{"formula": "CaZn₂P₂", "sg": "P3̄m1", "xc": "GGA-PBEsol", "effective mass of electrons [mₑ]": 0.33}
{"formula": "CaBi₂O₄", "sg": "I4/mmm", "xc": "r²SCAN", "effective mass of electrons [mₑ]": 0.30}
{"formula": "Ga₃AlP₄", "sg": "R3m", "xc": "revTPSS", "effective mass of electrons [mₑ]": 0.39}
{"formula": "magnesium metagermanate", "sg": "C2/c", "xc": "optB88-vdW", "effective mass of electrons [mₑ]": 0.36}
{"formula": "beta-silicon nitride", "case": "under uniaxial strain of +1.2% in the [11̄00] direction", "xc": "GGA-PBEsol", "effective mass of electrons [mₑ]": 0.49, "experimental value": "Si3N4 (amorphous): electron mass = 0.5 m_e (film, approximate value)"}
{"formula": "K2Mg2SbP", "sg": "Imma", "xc": "rev-vdW-DF2", "effective mass of electrons [mₑ]": 0.15}
{"formula": "YAlB2N4", "sg": "Pm", "xc": "GGA-PBE", "remark": "doubtful", "effective mass of electrons [mₑ]": 1.09}
{"formula": "cubic aluminum arsenide", "xc": "WC", "effective mass of electrons [mₑ]": 0.31, "experimental value": "electron mass = 0.35 m_e (zincblende, 300 K)"}
{"formula": "potassium metaantimonate", "sg": "R3̄", "xc": "GGA-PBEsol", "effective mass of electrons [mₑ]": 0.44}
{"formula": "CsTlGe₂I₆", "sg": "R3", "xc": "r2SCAN+rVV10", "effective mass of electrons [mₑ]": 0.40}
{"formula": "lanthanum indate", "sg": "R3c", "xc": "r²SCAN", "effective mass of electrons [mₑ]": 0.48}
{"formula": "tetragonal lead titanate", "case": "(001)-plane biaxial strain: -1%", "xc": "GGA-PBEsol", "remark": "doubtful", "effective mass of electrons [mₑ]": 0.88}
{"formula": "Ga₄AsP₃", "sg": "P4̄3m", "xc": "DFT-LDA", "effective mass of electrons [mₑ]": 0.27}
{"formula": "Mg₅SeTe₄", "sg": "I4̄", "xc": "GGA-PBEsol", "effective mass of electrons [mₑ]": 0.17}
{"formula": "NaTaN₂", "sg": "R3̄m", "case": "(112̄0)-plane biaxial strain: -0.8%", "xc": "GGA-PBEsol", "remark": "doubtful", "effective mass of electrons [mₑ]": 0.59}
{"formula": "Ge₂SnSiO₈", "sg": "P1", "case": "1/1 superlattice", "xc": "GGA-PBEsol", "effective mass of electrons [mₑ]": 0.50}
{"formula": "zincblende beryllium selenide", "sg": "F4̄3m", "xc": "GGA-PBEsol", "effective mass of electrons [mₑ]": 0.34}
{"formula": "Sc₂InAlN₄", "sg": "R3̄m", "xc": "GGA-PBEsol", "effective mass of electrons [mₑ]": 0.52}
{"formula": "Zn₂STe", "sg": "P4̄m2", "xc": "DFT-LDA", "effective mass of electrons [mₑ]": 0.12}
{"formula": "In₃Ga₂AlN₆", "sg": "P3m1", "case": "under +1.5% shear between [112̄0] and [11̄00]", "xc": "GGA-PBEsol", "remark": "doubtful: the differences between the cells may be largely numerical noise or rounding", "effective mass of electrons [mₑ]": 0.08}
{"formula": "cubic antiperovskite K₃OI", "case": "at a pressure of 6 GPa", "xc": "PBEsol+D3(BJ)", "effective mass of electrons [mₑ]": 0.49}
{"formula": "YGaN₂", "sg": "P4̄m2", "xc": "GGA-PBE", "effective mass of electrons [mₑ]": 0.22}
{"formula": "ringwoodite (magnesium orthosilicate)", "case": "at a pressure of 5 GPa", "xc": "GGA-PBEsol", "effective mass of electrons [mₑ]": 0.39}
{"formula": "calcite-type magnesium carbonate", "case": "(0001)-plane biaxial strain: +1%", "xc": "PBE+D4", "effective mass of electrons [mₑ]": 1.15}